DFT results

DFT-r2SCAN run on Ta₆S [C2/c], He interstitial (Heᵢ) (remark: in a cell of 28 atoms) finished: binding energy Eb of one inserted He atom = -2.95 eV, volume change on inserting one He atom = 6.0 Å3